First-principles data

crystal	symmetry	functional	result
Mn3Sn	Fm-3m	r²SCAN	N_3d(E_F) of Mn in states/(eV·Mn atom) 0.84; N_5s(E_F) of Sn in states/(eV·Sn atom) 0.009; N_5p(E_F) of Sn in states/(eV·Sn atom) 0.089
SrCa2PdPt8	R-3m	r²SCAN	N_4d(E_F) of Sr in states/(eV·Sr atom) 0.17; N_3d(E_F) of Ca in states/(eV·Ca atom) 0.093; N_4d(E_F) of Pd in states/(eV·Pd atom) 0.40; N_5d(E_F) of Pt in states/(eV·Pt atom) 0.66
BaPtSn2Si	I4mm	r²SCAN	N_5d(E_F) of Ba in states/(eV·Ba atom) 0.20; N_5d(E_F) of Pt in states/(eV·Pt atom) 0.19; N_5s(E_F) of Sn in states/(eV·Sn atom) 0.054; N_5p(E_F) of Sn in states/(eV·Sn atom) 0.26; N_3p(E_F) of Si in states/(eV·Si atom) 0.36
Fe3Pt7	C2/m	r²SCAN	N_3d(E_F) of Fe in states/(eV·Fe atom) 0.47; N_5d(E_F) of Pt in states/(eV·Pt atom) 0.44
Sr2Pt4Zn3Si	P-4m2	r²SCAN	N_4d(E_F) of Sr in states/(eV·Sr atom) 0.45; N_5d(E_F) of Pt in states/(eV·Pt atom) 0.25; N_3d(E_F) of Zn in states/(eV·Zn atom) 0.009; N_3p(E_F) of Si in states/(eV·Si atom) 0.83
YZnAl3	I4mm	r²SCAN	N_4d(E_F) of Y in states/(eV·Y atom) 0.53; N_3d(E_F) of Zn in states/(eV·Zn atom) 0.011; N_3p(E_F) of Al in states/(eV·Al atom) 0.17
RhPd3Ge4	Pm	r²SCAN	N_4d(E_F) of Rh in states/(eV·Rh atom) 0.36; N_4d(E_F) of Pd in states/(eV·Pd atom) 0.16; N_4s(E_F) of Ge in states/(eV·Ge atom) 0.059; N_4p(E_F) of Ge in states/(eV·Ge atom) 0.20
Co2Ge3	C2/c	r²SCAN	N_3d(E_F) of Co in states/(eV·Co atom) 0.53; N_4s(E_F) of Ge in states/(eV·Ge atom) 0.025; N_4p(E_F) of Ge in states/(eV·Ge atom) 0.13